Computed values

Compound; Symmetry; Method; Result
MnIBr2; Cm; r²SCAN+U+rVV10; "average atomic basin volume of manganese from Bader analysis 11.4 Å^3; average atomic basin volume of iodine from Bader analysis 40.2 Å^3; average atomic basin volume of bromine from Bader analysis 34.4 Å^3"
Sr2CuSiH; P63/mmc; r²SCAN+rVV10; "calculated density 3.96 g cm⁻³; energy above the convex hull of competing phases 53 meV/atom; cohesive energy (E_coh) 3.46 eV per atom; total DOS at the Fermi energy 0.29 per eV per atom"